With r2SCAN+rVV10, we obtain for the cubic InSb(110)/cubic CaTe(100) interface an interface separation energy of 0.415 J/m², a closest atomic contact across the interface of 3.12 Å and an interfacial dipole shift of 0.730 eV.
Calculations on Pm-3m Ba3SnO(100) on P-4m2 InGaAs2(100) [zincblende (110)] with r2SCAN+rVV10 (remark: this method failed a lab check: work of separation) yield an interface separation energy of 1.20 J/m².
With r2SCAN, we obtain for Mn3Pt4Ga [I4/mmm] a DOS at EF of 0.19 per eV per atom.
Calculations on V3S2 [I4/mmm] with LDA yield a heat of formation of -0.98 eV atom⁻¹.